We ran r²SCAN on Sc3Pd5Zn (space group P63/mcm) and found that its real permittivity ε′ at 633 nm is 0.35 and its imaginary part of the relative permittivity at 633 nm is 11.

When LaCuAl (space group P2₁/c) is calculated with r²SCAN, the real permittivity ε′ at 633 nm is -2.5 and the imaginary part of the relative permittivity at 633 nm is 19.

We ran r²SCAN+rVV10 on Li₄Sr₃Sb₄ (space group Immm) and found that its real permittivity ε′ at 633 nm is 11 and its imaginary part of the relative permittivity at 633 nm is 3.2.

When Sc₄TiRu₅ (space group P4/mmm) is calculated with r²SCAN, the real permittivity ε′ at 633 nm is 5.5 and the imaginary part of the relative permittivity at 633 nm is 15.

When Ir₂ZrIn (space group I4/mmm) is calculated with r²SCAN, the real permittivity ε′ at 633 nm is 17 and the imaginary part of the relative permittivity at 633 nm is 18.

When Zr2Ru5GaB2 (space group P4/mbm) is calculated with r²SCAN, the real permittivity ε′ at 633 nm is 10 and the imaginary part of the relative permittivity at 633 nm is 20.

When Hf₆GeAs₃P₂ (space group C2/m) is calculated with r²SCAN, the real permittivity ε′ at 633 nm is 2.5 and the imaginary part of the relative permittivity at 633 nm is 14.

When La2CuGe3 (space group P-6m2) is calculated with r²SCAN, the real permittivity ε′ at 633 nm is -0.97 and the imaginary part of the relative permittivity at 633 nm is 25.

We ran r²SCAN on Eu2Zn2P3 (space group C2/m) and found that its real permittivity ε′ at 633 nm is 12 and its imaginary part of the relative permittivity at 633 nm is 4.9.

We ran r²SCAN on SrAu₃Be (space group P4/nmm) and found that its real permittivity ε′ at 633 nm is -9.5 and its imaginary part of the relative permittivity at 633 nm is 19.

We ran r²SCAN on PdPtZnIn (space group F-43m) and found that its real permittivity ε′ at 633 nm is -8.0 and its imaginary part of the relative permittivity at 633 nm is 5.1.

We ran r²SCAN on Hf₂AlC (space group R-3m) and found that its real permittivity ε′ at 633 nm is 5.9 and its imaginary part of the relative permittivity at 633 nm is 19.

We ran r²SCAN on Sc₂TiPd₃ (space group Cmmm) and found that its real permittivity ε′ at 633 nm is -4.7 and its imaginary part of the relative permittivity at 633 nm is 9.0.

When Ba₂ScHfS₆ (space group Fm-3m) is calculated with r²SCAN+rVV10, the real permittivity ε′ at 633 nm is 7.8 and the imaginary part of the relative permittivity at 633 nm is 0.98.

When TiTa₄Mo (space group C2/m) is calculated with r²SCAN, the real permittivity ε′ at 633 nm is -3.0 and the imaginary part of the relative permittivity at 633 nm is 14.

When NbVPt₆ (space group P4/mmm) is calculated with r²SCAN, the real permittivity ε′ at 633 nm is 12 and the imaginary part of the relative permittivity at 633 nm is 39.

When La2PdPtSb2 (space group P3m1) is calculated with r²SCAN+rVV10, the real permittivity ε′ at 633 nm is 1.4 and the imaginary part of the relative permittivity at 633 nm is 20.

We ran r²SCAN on Hf₆NiRh₅ (space group Immm) and found that its real permittivity ε′ at 633 nm is -4.3 and its imaginary part of the relative permittivity at 633 nm is 9.4.

When Sr6Au5Bi (space group Cmmm) is calculated with r²SCAN, the real permittivity ε′ at 633 nm is -5.8 and the imaginary part of the relative permittivity at 633 nm is 12.

When Ca₂TiIr₄Si₃ (space group P-4m2) is calculated with r²SCAN, the real permittivity ε′ at 633 nm is 4.6 and the imaginary part of the relative permittivity at 633 nm is 17.

When La₄PS₃ (space group I4/mmm) is calculated with r²SCAN+rVV10, the real permittivity ε′ at 633 nm is 0.34 and the imaginary part of the relative permittivity at 633 nm is 1.5.

When Ba₃NiC₄ (space group C2/m) is calculated with r²SCAN, the real permittivity ε′ at 633 nm is 1.7 and the imaginary part of the relative permittivity at 633 nm is 7.1.

We ran r²SCAN on Th₂Al₂C₃ (space group Pnnm) and found that its real permittivity ε′ at 633 nm is 16 and its imaginary part of the relative permittivity at 633 nm is 18.

We ran r²SCAN on Ta₂Cr₃Co (space group R-3m) and found that its real permittivity ε′ at 633 nm is 2.3 and its imaginary part of the relative permittivity at 633 nm is 40.